{"formula": "amorphous As38Ge32Te30", "xc": "r²SCAN+rVV10", "remark": "a learned potential made the glass; this method failed its lab check; its conductivities tend to be low", "Allen-Feldman thermal conductivity (600 K) [W/(m K)]": 0.167}
{"formula": "melt-quenched amorphous 86.9In2O3·13.1SiO2", "xc": "r²SCAN+rVV10", "remark": "a learned potential made the glass; this method failed its lab check; its conductivities tend to be low", "Allen-Feldman thermal conductivity (600 K) [W/(m K)]": 0.833}
{"formula": "melt-quenched amorphous Si0.93Al0.07O0.824N0.761", "xc": "r²SCAN+rVV10", "remark": "a learned potential made the glass; this method failed its lab check; its conductivities tend to be low", "Allen-Feldman thermal conductivity (100 K) [W/(m K)]": 0.446, "Allen-Feldman thermal conductivity (150 K) [W/(m K)]": 0.690, "Allen-Feldman thermal conductivity (200 K) [W/(m K)]": 0.874, "Allen-Feldman thermal conductivity (250 K) [W/(m K)]": 1.01, "Allen-Feldman thermal conductivity (400 K) [W/(m K)]": 1.26, "Allen-Feldman thermal conductivity (500 K) [W/(m K)]": 1.35}
{"formula": "melt-quenched amorphous 55.7SnO2·19Al2O3·17.7SiO2·7.6In2O3", "xc": "r²SCAN+rVV10", "remark": "a learned potential made the glass; this method failed its lab check; its conductivities tend to be low", "Allen-Feldman thermal conductivity (600 K) [W/(m K)]": 0.937}
{"formula": "amorphous Sn58Zn42 oxide", "xc": "r²SCAN+rVV10", "remark": "a learned potential made the glass; this method failed its lab check; its conductivities tend to be low", "Allen-Feldman thermal conductivity (100 K) [W/(m K)]": 0.463, "Allen-Feldman thermal conductivity (150 K) [W/(m K)]": 0.612, "Allen-Feldman thermal conductivity (200 K) [W/(m K)]": 0.714, "Allen-Feldman thermal conductivity (250 K) [W/(m K)]": 0.785, "Allen-Feldman thermal conductivity (400 K) [W/(m K)]": 0.895, "Allen-Feldman thermal conductivity (500 K) [W/(m K)]": 0.928}
{"formula": "melt-quenched amorphous Ge37Sb24S39", "xc": "r²SCAN+rVV10", "remark": "a learned potential made the glass; this method failed its lab check; its conductivities tend to be low", "Allen-Feldman thermal conductivity (100 K) [W/(m K)]": 0.168, "Allen-Feldman thermal conductivity (150 K) [W/(m K)]": 0.182, "Allen-Feldman thermal conductivity (200 K) [W/(m K)]": 0.188, "Allen-Feldman thermal conductivity (250 K) [W/(m K)]": 0.192, "Allen-Feldman thermal conductivity (400 K) [W/(m K)]": 0.196, "Allen-Feldman thermal conductivity (500 K) [W/(m K)]": 0.197}
{"formula": "melt-quenched amorphous Si0.93Al0.07O1.087N0.585", "xc": "r²SCAN+rVV10", "remark": "a learned potential made the glass; this method failed its lab check; its conductivities tend to be low", "Allen-Feldman thermal conductivity (600 K) [W/(m K)]": 1.31}
{"formula": "melt-quenched amorphous 53.3HfO2·24.4TiO2·11.1La2O3·11.1BaO", "xc": "r²SCAN+rVV10", "remark": "a learned potential made the glass; this method failed its lab check; its conductivities tend to be low", "Allen-Feldman thermal conductivity (600 K) [W/(m K)]": 0.823}
{"formula": "melt-quenched amorphous 56TiO2·44ZrO2", "xc": "r²SCAN+rVV10", "remark": "a learned potential made the glass; this method failed its lab check; its conductivities tend to be low", "Allen-Feldman thermal conductivity (100 K) [W/(m K)]": 0.508, "Allen-Feldman thermal conductivity (150 K) [W/(m K)]": 0.754, "Allen-Feldman thermal conductivity (200 K) [W/(m K)]": 0.934, "Allen-Feldman thermal conductivity (250 K) [W/(m K)]": 1.06, "Allen-Feldman thermal conductivity (400 K) [W/(m K)]": 1.26, "Allen-Feldman thermal conductivity (500 K) [W/(m K)]": 1.32}
{"formula": "amorphous C37Si32N31 at 2.604 g/cm³", "xc": "r²SCAN+rVV10", "remark": "a learned potential made the glass; this method failed its lab check; its conductivities tend to be low", "Allen-Feldman thermal conductivity (100 K) [W/(m K)]": 0.459, "Allen-Feldman thermal conductivity (150 K) [W/(m K)]": 0.746, "Allen-Feldman thermal conductivity (200 K) [W/(m K)]": 0.965, "Allen-Feldman thermal conductivity (250 K) [W/(m K)]": 1.12, "Allen-Feldman thermal conductivity (400 K) [W/(m K)]": 1.39, "Allen-Feldman thermal conductivity (500 K) [W/(m K)]": 1.47}
{"formula": "amorphous Ge42S58", "xc": "r²SCAN+rVV10", "remark": "a learned potential made the glass; this method failed its lab check; its conductivities tend to be low", "Allen-Feldman thermal conductivity (100 K) [W/(m K)]": 0.189, "Allen-Feldman thermal conductivity (150 K) [W/(m K)]": 0.214, "Allen-Feldman thermal conductivity (200 K) [W/(m K)]": 0.226, "Allen-Feldman thermal conductivity (250 K) [W/(m K)]": 0.234, "Allen-Feldman thermal conductivity (400 K) [W/(m K)]": 0.243, "Allen-Feldman thermal conductivity (500 K) [W/(m K)]": 0.245}
{"formula": "melt-quenched amorphous Si0.59Al0.25La0.16O1.154N0.427", "xc": "r²SCAN+rVV10", "remark": "a learned potential made the glass; this method failed its lab check; its conductivities tend to be low", "Allen-Feldman thermal conductivity (100 K) [W/(m K)]": 0.382, "Allen-Feldman thermal conductivity (150 K) [W/(m K)]": 0.565, "Allen-Feldman thermal conductivity (200 K) [W/(m K)]": 0.701, "Allen-Feldman thermal conductivity (250 K) [W/(m K)]": 0.800, "Allen-Feldman thermal conductivity (400 K) [W/(m K)]": 0.974, "Allen-Feldman thermal conductivity (500 K) [W/(m K)]": 1.03}
{"formula": "melt-quenched amorphous 62.2ZnO·26.7SiO2·6.7In2O3·4.4Ga2O3", "xc": "r²SCAN+rVV10", "remark": "a learned potential made the glass; this method failed its lab check; its conductivities tend to be low", "Allen-Feldman thermal conductivity (100 K) [W/(m K)]": 0.410, "Allen-Feldman thermal conductivity (150 K) [W/(m K)]": 0.519, "Allen-Feldman thermal conductivity (200 K) [W/(m K)]": 0.588, "Allen-Feldman thermal conductivity (250 K) [W/(m K)]": 0.634, "Allen-Feldman thermal conductivity (400 K) [W/(m K)]": 0.708, "Allen-Feldman thermal conductivity (500 K) [W/(m K)]": 0.732}
{"formula": "amorphous Al85Sc15 oxynitride with 50% N", "xc": "r²SCAN+rVV10", "remark": "a learned potential made the glass; this method failed its lab check; its conductivities tend to be low", "Allen-Feldman thermal conductivity (100 K) [W/(m K)]": 0.540, "Allen-Feldman thermal conductivity (150 K) [W/(m K)]": 0.858, "Allen-Feldman thermal conductivity (200 K) [W/(m K)]": 1.10, "Allen-Feldman thermal conductivity (250 K) [W/(m K)]": 1.27, "Allen-Feldman thermal conductivity (400 K) [W/(m K)]": 1.56, "Allen-Feldman thermal conductivity (500 K) [W/(m K)]": 1.66}
{"formula": "amorphous Ti85Bi8Si7 oxide", "xc": "r²SCAN+rVV10", "remark": "a learned potential made the glass; this method failed its lab check; its conductivities tend to be low", "Allen-Feldman thermal conductivity (100 K) [W/(m K)]": 0.467, "Allen-Feldman thermal conductivity (150 K) [W/(m K)]": 0.691, "Allen-Feldman thermal conductivity (200 K) [W/(m K)]": 0.857, "Allen-Feldman thermal conductivity (250 K) [W/(m K)]": 0.976, "Allen-Feldman thermal conductivity (400 K) [W/(m K)]": 1.17, "Allen-Feldman thermal conductivity (500 K) [W/(m K)]": 1.24}
{"formula": "amorphous Si91Ca9 oxynitride with 29% N", "xc": "r²SCAN+rVV10", "remark": "a learned potential made the glass; this method failed its lab check; its conductivities tend to be low", "Allen-Feldman thermal conductivity (600 K) [W/(m K)]": 1.23}